DFT results

HfNb4 (space group C2/m) by HSE -> conventional cell volume 187.2 Å³, number of atoms in the cell 10
Al1 Ga1 In2 O6 (space group Cm) by GGA-PBEsol -> conventional cell volume 241.1 Å³, number of formula units Z 2
Co2 K1 N2 (space group I4/mcm) by GGA-PBEsol -> volume of the unit cell 333.8 Å³, number of formula units Z 4, volume per atom 16.69 Å³
Y3RhPd (space group P-1) by r²SCAN -> volume of the unit cell 240.8 Å³, number of formula units Z 2, volume per atom 24.08 Å³